First-principles data

1. fluorite-type PtSn2: LDA unit cell volume 263.0 Å³, number of formula units Z 4
2. δ-NbNi3: PET-MAD-S 1.6 (machine-learned potential) cell volume V 96.52 Å³, number of atoms in the cell 8
3. Mg14AlSb (space group No. 187): BLYP conventional cell volume 370.6 Å³, number of atoms in the cell 16, volume per atom 23.16 Å³
4. La2Al2Se (space group No. 166): rSCAN cell volume V (hexagonal axes) 403.4 Å³, number of formula units Z 3